Meep, on r²SCAN+U with the gap of HSE06 predicts that α-Cu3V2O8 has a wire-grid extinction ratio at 248 nm of 12.7 dB and a wire-grid transmittance at 248 nm of 64 %.